Computed values

At the r²SCAN level, SrGaAl in P6_3/mmc, no. 194 shows a ΔHf of -0.46 eV per atom.